Computed values

SrPt2Al in R-3m, no. 166 was studied in r2SCAN, where its electrons per atom (filled shells, Pt 5d) equals 9.2, its band centre from the Fermi level (filled shells, Pt 5d) equals -3.57 eV, its electrons per atom (filled shells, Al 3p) equals 2.3 and its band centre from the Fermi level (filled shells, Al 3p) equals -3.70 eV. LaCuSn in F-43m, no. 216 was studied in r2SCAN, where its electrons per atom (filled shells, La 5d) equals 2.3, its band centre from the Fermi level (filled shells, La 5d) equals -2.09 eV, its electrons per atom (filled shells, La 4f) equals 0.2, its band centre from the Fermi level (filled shells, La 4f) equals -1.72 eV, its electrons per atom (filled shells, Cu 3d) equals 9.7 and its band centre from the Fermi level (filled shells, Cu 3d) equals -3.10 eV. AlRhNpO6 in P42nm, no. 102 was studied in r2SCAN+U, where its electrons per atom (filled shells, Np 5f) equals 3.6, its band centre from the valence band top (filled shells, Np 5f) equals -2.41 eV, its electrons per atom (filled shells, O 2p) equals 4.7 and its band centre from the valence band top (filled shells, O 2p) equals -3.87 eV. Within r2SCAN, Ag6TeSe2 in C2/c, no. 15 is found to have an electrons per atom (filled shells, Ag 4d) of 9.9, a band centre from the Fermi level (filled shells, Ag 4d) of -4.23 eV, an electrons per atom (filled shells, Te 5s) of 1.8, a band centre from the Fermi level (filled shells, Te 5s) of -11.52 eV, an electrons per atom (filled shells, Te 5p) of 4.8 and a band centre from the Fermi level (filled shells, Te 5p) of -2.84 eV.